GaNdTe2 [P21/m] by r²SCAN+rVV10 (remark: 4f moments left out) -> total magnetic moment per formula unit 0.00 μB
Nb2BaO6 [C2/m] by r²SCANh -> total magnetic moment per formula unit 0.00 μB
FeCo2MnN [P4/mmm] by LDA (remark: another spin order may be lower) -> total magnetic moment per formula unit 6.04 μB
PtRb2N2 [Immm] by r²SCAN+rVV10 -> total magnetic moment per formula unit 0.00 μB
Al6Fe5Mn [Cmmm] by PBEsol -> total magnetic moment per formula unit 5.06 μB
IrOsMo [P21/m] by r2SCAN -> total magnetic moment per formula unit 0.00 μB
GaGe4As [P3m1] by r²SCAN+rVV10 -> total magnetic moment per formula unit 0.00 μB
Cu2Pd6Ni [Fmmm] by r2SCAN -> total magnetic moment per formula unit 2.07 μB
NbPrBa2O6 [R-3] by r2SCAN (remark: 4f moments left out) -> total magnetic moment per formula unit 0.00 μB
SnHf [P213] by PBEsol -> total magnetic moment per formula unit 0.00 μB
L10 HgPd by r²SCAN+rVV10 -> total magnetic moment per formula unit 0.00 μB
In2Se3 [Cc] by r²SCANh -> total magnetic moment per formula unit 0.00 μB
IrCo2NiGa4 [R-3m] by HSE12s (remark: other calculations of this phase find no net moment) -> total magnetic moment per formula unit 3.16 μB
Hg8Sr8OS15 [P1] by HSEsol -> total magnetic moment per formula unit 0.00 μB
CoRb2Se2O6 [C2/m] by r2SCAN -> total magnetic moment per formula unit 0.00 μB
NiTbMg [Cmcm] by PBEsol+SOC (remark: other calculations of this phase find no net moment) -> total magnetic moment per formula unit 6.03 μB
Na3Al3P4O16 [P-1] by r2SCAN -> total magnetic moment per formula unit 0.00 μB
ZnTi [Pmma] by r2SCAN -> total magnetic moment per formula unit 0.00 μB
Cu3KS2 [P-3m1] by r²SCAN+rVV10 -> total magnetic moment per formula unit 0.00 μB
GaPt3Sc2 [P-3m1] by r2SCAN -> total magnetic moment per formula unit 0.00 μB
Pu3Cs2O6 [C2/m] by r²SCAN+U -> total magnetic moment per formula unit 14.00 μB
Ga3MnCa2 [P63/mmc] by r2SCAN -> total magnetic moment per formula unit 0.00 μB
Au3Cr [P63/mmc] by r2SCAN -> total magnetic moment per formula unit 0.00 μB
OsW2Ta [P4/nmm] by revTPSS -> total magnetic moment per formula unit 0.00 μB
K2SiH6 [Fm-3m] by PBE -> total magnetic moment per formula unit 0.00 μB
Bi3Ba8Sb2 [Cmmm] by r²SCAN+rVV10 -> total magnetic moment per formula unit 0.92 μB
CsCl-type CoSi [Pm-3m] by LDA -> total magnetic moment per formula unit 0.17 μB
Mg2RbCsP2 [P4/nmm] by r2SCAN -> total magnetic moment per formula unit 0.00 μB
HMnOI [Pmc21] by r2SCAN -> total magnetic moment per formula unit 0.00 μB
Mn2AsCl [P-6m2] by HSE06 -> total magnetic moment per formula unit 0.00 μB
Mn2La2N3Cl3 [P-6m2] by HSE06 (remark: another spin order may be lower) -> total magnetic moment per formula unit 8.0 μB
Cu22MgCa6 [R3m] by r2SCAN -> total magnetic moment per formula unit 0.00 μB